* Cl10 Cu3 K4 [I4/mmm, tetragonal]: DFT (r2SCAN) atomic volume 23.5 Å³ per atom
* Ti2NbNi [P4/mmm]: DFT (r2SCAN) (remark: elastically unstable) crystallographic density D_x 6.70 g/cm3
* Eu1 Ir2 [Fd3̄m, cubic]: DFT (r2SCAN) europium site moment 6.68 μB, iridium site moment -0.37 μB
* Si0.375Ge0.625/Si on Si(001): HSE06 + SOC conduction band discontinuity ΔE_c (positive if higher in the second layer) -0.227 eV, valence band discontinuity ΔE_v (positive if higher in the first layer) 0.657 eV, computed band gap E_g of the first layer 0.693 eV, computed band gap E_g of the second layer 1.123 eV
* La1 Mg1 Y1 Zn1 [F4̄3m, cubic]: DFT (r2SCAN) shortest La–Zn distance 3.27 Å, shortest Y–Mg distance 3.27 Å
* Ga1 Li2 O4 Tl1 [I4̄2m, tetragonal]: r2SCAN shifted to the HSE06 gap computed E_onset − E_g 0.04 eV, energy at which direct absorption first reaches 10 per micrometre 3.25 eV, absorption coefficient at 589 nm from direct transitions 0.00 per μm, maximum theoretical PV efficiency for a 0.5-micrometer-thick absorber (direct absorption only) 10.0 %
* Cl4 Gd1 H2 La1 [P6̄m2, hexagonal]: r2SCAN+rVV10 computed VBM–CBM gap 3.63 eV
* TaNi15Ge4 [P4/mmm]: DFT (r2SCAN) formation enthalpy -0.27 eV atom⁻¹